Calculated properties

Q: What does DFT-r2SCAN give for La3NiPt (C2/m)?
A: The μ_Ni is 0.03 Bohr magnetons.